According to r²SCAN, Co3Si (Fm-3m) has a largest atomic moment of 1.81 μB, a magnetisation of 1.18 T, a size of the spin polarisation at Fermi level of 53 % and a lead of parallel spins over the best other order of 133 meV per magnetic atom. According to r²SCAN, Lu₂RuO₆ (P2/c) has a largest atomic moment of 0.92 μB, a magnetisation of 0.00 T and a lead of parallel spins over the best other order of -17 meV per magnetic atom. At the r²SCAN+U level, CuNiV₄O₁₂ (P-1) shows a largest atomic moment of 1.68 μB, a magnetisation of 0.00 T and a lead of parallel spins over the best other order of -1 meV per magnetic atom. According to r²SCAN, ZrFe₂Cu (Cmcm) has a largest atomic moment of 2.63 μB, a magnetisation of 0.85 T, a size of the spin polarisation at Fermi level of 37 % and a lead of parallel spins over the best other order of 20 meV per magnetic atom. At the r²SCAN level, La2Hg3 (Cmcm) shows a largest atomic moment of 0.20 μB, a magnetisation of 0.05 T, a size of the spin polarisation at Fermi level of 21 % and a lead of parallel spins over the best other order of 5 meV per magnetic atom. At the HSE06 level, Cs2CoPd2S4 (Fmmm) (remark: the magnetic order is undecided) shows a largest atomic moment of 1.08 μB, a magnetisation of 0.00 T and a lead of parallel spins over the best other order of -1 meV per magnetic atom. According to r²SCAN, Ta₃Mn₃N (I4₁md) (remark: the magnetic order is undecided) has a largest atomic moment of 3.09 μB, a magnetisation of 0.32 T, a size of the spin polarisation at Fermi level of 22 % and a lead of parallel spins over the best other order of -60 meV per magnetic atom. At the r²SCAN+rVV10 level, CrMnAsF (Pmmn) (remark: the magnetic order is undecided) shows a largest atomic moment of 4.35 μB, a magnetisation of 0.02 T, a size of the spin polarisation at Fermi level of 3 % and a lead of parallel spins over the best other order of -88 meV per magnetic atom.